DFT results

[r²SCAN+rVV10] Ba2GeP2(11-1) slab [P21/c], P termination above Ba: tensile surface stress averaged over directions = 0.5 N/m
[r²SCAN with HSE06 band edges] Ag3BO3 [R-3c], Si atom occupying a B lattice site (SiB): transition level above valence band (+1/-1) = 1.63 eV, transition level below conduction band (+1/-1) = 0.58 eV
[DFT (PBEsol)] Ga3PSb2 [P3m1], (11-20) surface, 8.3 Å film: surface electron affinity = 4.05 eV
[HSE06+BSE] LaMnSbO6 [P312], -1% biaxial strain parallel to (0001) (remark: doubtful): binding energy of the lowest direct exciton = 1.809 eV
[r²SCAN+rVV10] La4As2PS [P2/m]: elastic constant (C46) = 20.8 GPa
[DFT (r2SCAN)] ZnBeP2ON4(010) slab [Cmc21]: work function = 5.56 eV
[r²SCAN+rVV10 with HSE06 band edges] rhombohedral molybdenum disulfide (0001)/cubic gallium arsenide (110) heterojunction: valence offset (film less substrate) = -0.49 eV, conduction offset (film less substrate) = -0.39 eV
[the RPA on the spins' coupling (on r²SCAN+U's orbitals)] FeCl2F [Immm]: lead of parallel spins by the RPA = -80 meV per magnetic atom
[r²SCAN+U shifted to the HSE06 gap] Mg2FeO3 [P-1]: refractive index at long wavelengths = 1.86, electronic permittivity = 3.46, refractive index at 589 nm = 1.89, birefringence at long wavelengths = 0.041, birefringence at 589 nm = 0.049, Abbe number = 34; vs measured: Mg2FeO3 (phase not stated): refractive index 1.95 (at 589 nm)
[HSE06+BSE] CaAgRhH6 [F-43m]: refractive index at 589 nm with excitons = 2.477
[r²SCAN + spin-orbit coupling] LiBa2Si3 [Fddd] (remark: The undoped crystal's own electrons and holes change the coefficient by 10 μV/K or more up to 10¹⁹ per cm³ at 300 K, up to 10²⁰ at 600 K and up to 10²¹ at 900 K, and the second set's often at heavier doping and lower temperature too. Those values, of which some even have their sign reversed, hang on the gap, and on giving electrons and holes the same relaxation time. r2SCAN usually makes a gap too narrow. HSE06 gives these bands a gap of 0.34 eV): undoped conductivity over relaxation time (c, 300 K) = 0.026 ×10¹⁸ per Ω m s, undoped conductivity over relaxation time (c, 600 K) = 0.70 ×10¹⁸ per Ω m s, undoped conductivity over relaxation time (c, 900 K) = 2.3 ×10¹⁸ per Ω m s
[r²SCAN shifted to the HSE06 gap] ZnTiN2 [Pna21]: onset of direct absorption at 1 per μm = 3.97 eV, computed onset above band gap = 0.43 eV, onset of direct absorption at 10 per μm = 4.01 eV, direct absorption at 589 nm = 0.00 per μm, efficiency of an ideal solar cell 0.5 μm thick by direct absorption = 0.0 %
[DFT (r2SCAN)] WCo5Ga4 [P4/mmm] (remark: metallic, and in good metals electrons carry most of the heat): bulk over shear modulus = 1.91, longitudinal sound speed = 5.42 km/s, transverse sound speed = 3.01 km/s, mean sound speed = 3.35 km/s, Debye temperature = 436 K, minimum lattice thermal conductivity = 1.2 W/(m K)
[DFT (r2SCAN)] Ni2Cd3Si [Fd-3m]: density = 8.84 g/cm³, energy above competing phases = 84 meV/atom, cohesive energy = 3.04 eV/atom, states at Fermi level = 0.35 per eV per atom
[hybrid DFT (HSE06)] MnP-type MoAs, -2% biaxial strain parallel to (001): volume = 15.5 Å³/atom
[r²SCAN+rVV10] Sr2LaIr [Amm2]: states at Fermi level with spin-orbit coupling = 0.52 per eV per atom